Computed values

orthorhombic Zr-Ta-Nb compound ZrTaNb14 (Cmmm, No. 65) was studied in r2SCAN meta-GGA, where its states at Fermi level with spin-orbit coupling equals 1.43 per eV per atom and its cohesive energy with spin-orbit coupling equals 6.35 eV/atom.

cubic In-Sn-Bi compound InSn2Bi (Fm-3m, No. 225) was studied in r²SCAN+rVV10, where its states at Fermi level with spin-orbit coupling equals 0.72 per eV per atom.

tetragonal ytterbium palladium gold silicide (YbPdAuSi2) (I-4m2, No. 119) was studied in r2SCAN meta-GGA, where its states at Fermi level with spin-orbit coupling equals 1.11 per eV per atom.

Within r2SCAN meta-GGA, orthorhombic magnesium palladium antimonide (MgPd4Sb) (Cmmm, No. 65) is found to have a states at Fermi level with spin-orbit coupling of 0.32 per eV per atom.

Within r2SCAN meta-GGA, Ti2RuIr (P4/mmm) is found to have a states at Fermi level with spin-orbit coupling of 0.68 per eV per atom and a cohesive energy with spin-orbit coupling of 6.31 eV/atom.

hexagonal lead tantalum sulfide (PbTaS2) (P63/mmc, No. 194) was studied in r2SCAN meta-GGA, where its states at Fermi level with spin-orbit coupling equals 0.34 per eV per atom.

VW3Se8 (P-6m2) was studied in r²SCAN+rVV10, where its states at Fermi level with spin-orbit coupling equals 0.06 per eV per atom.

Within r2SCAN meta-GGA, Sr6Ag5Sn (Cmmm) is found to have a states at Fermi level with spin-orbit coupling of 0.60 per eV per atom.